Simulation summary

ZnInAsSe (R3m), at 300 K by r²SCAN+rVV10 → upper cut-off frequency enclosing 50% of the integrated spectral thermal conductivity κ(ω) for 100 nm grains 52 cm^-1, upper cut-off frequency enclosing 90% of the integrated spectral thermal conductivity κ(ω) for 100 nm grains 117 cm^-1
cubic Sc3Al5O12 (Ia-3d, #230) by r2SCAN → ΔE_hull 27 meV per atom, energy of cohesion 6.69 eV per atom, density 3.86 g/cm3
tetragonal Au2InAl3 (P-4m2, #115) by r2SCAN → E_form -0.39 eV per atom
monoclinic SrCuSbOSe2 (P21/m, #11) by HSE06+SOC → thermopower S (undoped, T = 900 K) -621 uV/K
orthorhombic strontium thioaluminate (Fddd, #70), T = 300 K by r2SCAN → median phonon mean free path for heat conduction 52 nm, v_median of heat-carrying phonons 2.8 km s⁻¹, median lifetime of heat-carrying phonons 17 ps
orthorhombic CsSmMnSe3 (Cmcm, #63), T = 600 K by r²SCAN+rVV10 → median phonon mean free path for heat conduction 4.9 nm, v_median of heat-carrying phonons 1.4 km s⁻¹, median lifetime of heat-carrying phonons 3.9 ps
trigonal SrOs2O6 (P-31m, #162) by PBEsol → minimum optical phonon frequency ω_min at the Γ point (imaginary modes negative) 103.3 cm^-1
trigonal MnCoPt (P-3m1, #164) by r2SCAN → magnetic moment per atom 0.68 Bohr magnetons per atom
triclinic C11H9AgClN3S (P-1, #2) by r²SCAN+rVV10 → Ag 4d electron count per atom (filled states) 9.8, barycentre of the filled part of the Ag 4d band referenced to the valence band edge Ev -2.49 eV, C 2p electron count per atom (filled states) 2.8, barycentre of the filled part of the C 2p band referenced to the valence band edge Ev -5.19 eV, N 2p electron count per atom (filled states) 3.2, barycentre of the filled part of the N 2p band referenced to the valence band edge Ev -5.71 eV
BN(110) (F-43m)/GeS(001) (Pnma) heterojunction, coincidence cell 3 by r²SCAN+rVV10 with HSE06 band edges → valence-band offset (BN minus GeS) -2.12 eV, conduction-band offset (BN minus GeS) 1.98 eV
orthorhombic CaCo2In3 (Cmcm, #63) by r2SCAN → average QTAIM atomic volume of Ca 14.8 Å3, average QTAIM atomic volume of Co 16.9 Å3, average QTAIM atomic volume of In 24.2 Å3
monoclinic Ga3Al5N7As (Cm, #8), neutral missing nitrogen atom (site 1 of 7), supercell size: 32 atoms, reference: pure elements by PBEsol → E_form 4.87 eV
Pa3Pd2Si4 (C2/m) by r2SCAN → ε′(633 nm) 1.9, imaginary part of the dielectric function at 633 nm 22
LiLuPdSi (F-43m) by HSE06 → density 8.222 g/cm3, average distance from each atom to its closest neighbor 2.748 Å, a 6.346 Å, mean nearest-neighbour (NN) distance of silicon for a coordination number of 8 2.748 Å
triclinic Ag4Zn2Si2Se3S5 (P1, #1), uniaxially strained by +3% along [100] by PBEsol → minimum optical phonon frequency ω_min at the Γ point (imaginary modes negative) 33.10 cm^-1
tetragonal Tb2CdGe2 (P4/mbm, #127) by r2SCAN → average volume per atom 22.4 Å3/atom
double perovskite Sr2NdTaO6 by r2SCAN (remark: 4f levels left out) → ΔE_hull 0.0 meV per atom, density 6.70 g/cm3, formation energy with SOC -3.357 eV per atom
Fr4Ag3F10 (I4/mmm) by r2SCAN → 4d-projected local density of states at the Fermi level per eV per silver atom 0.67, 2p-projected local density of states at the Fermi level per eV per fluorine atom 0.16
orthorhombic HfPd2Pt5 (Fmmm, #69) by r2SCAN → bulk elastic modulus 235 GPa
tetragonal Ba2Pt4AgSn3 (P-4m2, #115) by r2SCAN → resistivity × MFP, worst axis 34.1 ×10⁻¹⁶ Ω m²
Ca4Ti4O11 (P1) by r²SCAN+U → magnetic moment per atom 0.00 Bohr magnetons per atom
orthorhombic La3Pd2Pt2Ge4 (Immm, #71) by r2SCAN → 5d-projected local density of states at the Fermi level per eV per lanthanum atom 0.81, 4f-projected local density of states at the Fermi level per eV per lanthanum atom 0.086, 4d-projected local density of states at the Fermi level per eV per palladium atom 0.40, 5d-projected local density of states at the Fermi level per eV per platinum atom 0.29, 4s-projected local density of states at the Fermi level per eV per germanium atom 0.034, 4p-projected local density of states at the Fermi level per eV per germanium atom 0.54
monoclinic Ni3GaSn5 (C2/m, #12) by r2SCAN → electric field gradient Vzz at Ga -14.6 ×10²¹ V/m², EFG asymmetry parameter η at the Ga site 0.88, modulus of the gallium nuclear quadrupole coupling e²Qq/h 60.5 MHz, highest nuclear quadrupole resonance frequency of gallium 34.0 MHz
monoclinic AuAsOS (P21, #4), hydrogen in an interstitial position by r²SCAN with HSE06 band edges → unpaired electron number in the q = +1 state 0.00, unpaired electron number in the q = 0 state 1, unpaired electron number in the q = -1 state 0.00
monoclinic zirconia (P21/c, #14), substitutional carbon impurity at the zirconium site by DD-RSH-CAM → ε(3−/2−) − Ev 5.54 eV, Ec − ε(3−/2−) 0.73 eV
MoPt3 (Pmmn) by r2SCAN → average QTAIM atomic volume of Mo 12.2 Å3, average QTAIM atomic volume of Pt 16.2 Å3
beta-gallium oxyhydroxide, electron carriers by HSE06+SOC → thermoelectric power at room temperature and a carrier density of 1e+18 cm⁻³ -347 uV/K, thermoelectric power at room temperature and a carrier density of 1e+19 cm⁻³ -162 uV/K, thermoelectric power at room temperature and a carrier density of 1e+20 cm⁻³ -45 uV/K
AuSn on InGaAs2(001) by r2SCAN → interface energy per unit area 0.61 J/m^2
triclinic CsPb2MoF8 (P-1, #2) by r²SCAN+U shifted to the HSE06 gap → zero-frequency electronic refractive index 1.71, ε∞ 2.94, refractive index at 589 nm 1.75, optical birefringence (λ → ∞) 0.060, birefringence value (Δn) at λ = 589 nm 0.068, Abbe number (νd) 29
Ti7Sn3O20 (Cmmm) by r2SCAN → E_form -2.85 eV per atom
orthorhombic LaRhGa4 (Cmcm, #63) by r2SCAN → ħω_p 4.32 eV, root-mean-square Fermi velocity 6.84 ×10⁵ m/s, bulk resistivity × electron mean free path 19.0 ×10⁻¹⁶ Ω m², ωp,min 2.98 eV, Drude plasma energy (maximum over directions) 5.44 eV, product of bulk resistivity and mean free path (ρ0λ) along the optimal axis 11.6 ×10⁻¹⁶ Ω m²
orthorhombic Sc2ZrGa4 (Immm, #71) by r2SCAN → resistivity × MFP, worst axis 47.9 ×10⁻¹⁶ Ω m²